Compound & Case & Theory & Aggregate shear-wave velocity VS [km/s] & Debye characteristic temperature from elastic data [K] & experiment \\
\hline
cubic gallium antimonide & -1% biaxial strain in the (001) plane & DFT-PBEsol & 2.355 & 256.2 & unstrained GaSb (F-43m): transverse speed of sound = 2.52 km/s; unstrained GaSb (cubic, F-43m): Debye temperature = 269 K (300 K) \\